Ta₂AsP [No. 44] was studied in SevenNet-0 (machine-learned potential), where its VRH shear modulus G equals 59.57 GPa, its Young's modulus E in the Hill approximation equals 160.6 GPa, its polycrystalline Poisson's ratio ν (Hill average) equals 0.348, its longitudinal wave velocity of the polycrystalline aggregate equals 4.714 km/s, its transverse sound velocity vt of the polycrystalline aggregate equals 2.276 km/s and its Debye temperature (elastic) equals 296.9 K.
Within SevenNet-l3i5 (machine-learned potential), YScIn₂N₄ [No. 11] is found to have a VRH shear modulus G of 85.11 GPa, a Young's modulus E in the Hill approximation of 217.2 GPa, a polycrystalline Poisson's ratio ν (Hill average) of 0.276, a longitudinal wave velocity of the polycrystalline aggregate of 6.437 km/s, a transverse sound velocity vt of the polycrystalline aggregate of 3.583 km/s and a Debye temperature (elastic) of 503.5 K.
Within MACE-MPA-0 (machine-learned potential), Ca3LaAl8 [P3m1] is found to have a VRH shear modulus G of 40.03 GPa, a Young's modulus E in the Hill approximation of 98.57 GPa, a second-order elastic constant C11 of 119.5 GPa, a second-order elastic constant C12 of 32.63 GPa, a second-order elastic constant C13 of 36.56 GPa and a second-order elastic constant C33 of 101.0 GPa.
TiRhP [No. 216] was studied in DFT-r2SCAN, where its VRH shear modulus G equals 65.70 GPa, its Young's modulus E in the Hill approximation equals 176.2 GPa, its second-order elastic constant C11 equals 241.4 GPa, its second-order elastic constant C12 equals 156.4 GPa, its second-order elastic constant C44 equals 87.94 GPa and its polycrystalline Poisson's ratio ν (Hill average) equals 0.341.
wurtzite germanium carbide [No. 186] was studied in PBEsol+D3(BJ), where its VRH shear modulus G equals 147.5 GPa, its Young's modulus E in the Hill approximation equals 345.9 GPa, its second-order elastic constant C11 equals 404.6 GPa, its second-order elastic constant C12 equals 90.97 GPa, its second-order elastic constant C13 equals 36.49 GPa and its second-order elastic constant C33 equals 445.6 GPa.
Within DFT-PBEsol, Mg₂Ge₂P₃N [No. 5] is found to have a VRH shear modulus G of 34.90 GPa, a Young's modulus E in the Hill approximation of 91.51 GPa, a Γ-point frequency of the computational cell's topmost phonon branch of 594.3 cm⁻¹, a mixing energy relative to MgGeP₂ and MgGeN₂ in the I4̄2d structure of 63.22 meV atom⁻¹, a polycrystalline Poisson's ratio ν (Hill average) of 0.311 and a longitudinal wave velocity of the polycrystalline aggregate of 6.178 km/s.
CsRb₂Ir₃S₆ [No. 8] was studied in PET-MAD-S 1.6 (machine-learned potential), where its VRH shear modulus G equals 37.51 GPa, its Young's modulus E in the Hill approximation equals 95.61 GPa, its Γ-point frequency of the computational cell's topmost phonon branch equals 338.7 cm⁻¹, its mixing energy relative to CsIrS₂ and RbIrS₂ in the R3m structure equals 4.228 meV atom⁻¹, its polycrystalline Poisson's ratio ν (Hill average) equals 0.274 and its longitudinal wave velocity of the polycrystalline aggregate equals 4.200 km/s.
SrPb2O2Cl2 [C2/m] was studied in rVV10, where its VRH shear modulus G equals 12.61 GPa, its Young's modulus E in the Hill approximation equals 33.06 GPa and its polycrystalline Poisson's ratio ν (Hill average) equals 0.311.